Simulation summary

trigonal Na2PdC2 (P-3m1), CB electrons by HSE06+SOC => Seebeck coefficient at 300 K (doping 1e+18 per cm³) -432 μV/K, Seebeck coefficient at 300 K (doping 1e+19 per cm³) -239 μV/K, Seebeck coefficient at 300 K (doping 1e+20 per cm³) -84 μV/K, Seebeck coefficient at 300 K (doping 1e+21 per cm³) -21 μV/K
orthorhombic C10H8Br2CdN2 (Pban) by r2SCAN+rVV10 shifted to the HSE06 gap => refractive index at long wavelengths 1.85, electronic permittivity 3.41, refractive index at 589 nm 1.90, birefringence at long wavelengths 0.304, birefringence at 589 nm 0.354, Abbe number 21
monoclinic C13H9CoNO5 (C2/c) by r2SCAN+rVV10 => bulk modulus 30 GPa
tetragonal YNiAl5 (P4/mmm) by r2SCAN => calculated band gap 0.00 eV
orthorhombic Ta2RuPt (Cmmm) by PBEsol => volume 15.7 Å³/atom
tetragonal Ca2RhIr3Sn4 (P-4m2), 193Ir Mössbauer resonance by r2SCAN => mean isomer shift against Ir metal 0.07 mm/s
orthorhombic Rb2MoBr5Cl (Fmm2) by HSE06 => calculated band gap 1.29 eV
non-crystalline 30.7In2O3–39.2ZnO–30.1ZrO2 (mol%) by r2SCAN+rVV10 (remark: a learned potential made the glass) => harmonic heat capacity (500 K) 0.475 J/(g K), harmonic heat capacity (600 K) 0.488 J/(g K)
orthorhombic Ba2InGaO5 (Imma) by r2SCAN => lattice thermal conductivity along a at 300 K by the Boltzmann equation in r2SCAN 2.43 W/(m K), lattice thermal conductivity along b at 300 K by the Boltzmann equation in r2SCAN 1.29 W/(m K), lattice thermal conductivity along c at 300 K by the Boltzmann equation in r2SCAN 1.50 W/(m K), free path beyond which half of the heat is carried at 300 K by the Boltzmann equation in r2SCAN 2.8 nm, mean lattice thermal conductivity with one isotope of each element at 300 K by the Boltzmann equation in r2SCAN 1.74 W/(m K), share of the heat-carrying phonons' scattering that is by four-phonon collisions at 300 K by the Boltzmann equation in r2SCAN 19.5 %
trigonal BaAgAlF6 (P312), CB electrons by HSE06+SOC => Seebeck coefficient at 600 K (doping 1e+18 per cm³) -520 μV/K, Seebeck coefficient at 600 K (doping 1e+19 per cm³) -324 μV/K, Seebeck coefficient at 600 K (doping 1e+20 per cm³) -144 μV/K
body-centered tetragonal In(101)/tetragonal BaMoO4(001) junction by r2SCAN+rVV10 => shortest distance across 2.57 Å, interface dipole 0.607 eV
triclinic C7H7KO6S (P-1) by r2SCAN+rVV10 => vibrational free energy (50 K) 181 meV/atom, vibrational free energy (100 K) 180 meV/atom, vibrational free energy (200 K) 173 meV/atom, vibrational free energy (298 K) 161 meV/atom, vibrational free energy (600 K) 105 meV/atom, vibrational free energy (1000 K) -10 meV/atom
tetragonal FeSb2O4 (P42/mbc) by r2SCAN+U => formation energy -1.51 eV/atom
hexagonal FeNi3 (10-11) (P63/mmc), terminated by FeNi over 2 Ni by r2SCAN => surface energy 2.67 J/m2
trigonal PdCu3Au7 (P3m1) by r2SCAN => interband ε2 (3 eV) 8.2, interband ε2 (5 eV) 4.8
monoclinic Sc5HfN5 (C2/m) by r2SCAN => surface energy of the lowest termination of the easiest face 1.37 J/m², work function of the lowest termination of the easiest face 2.37 eV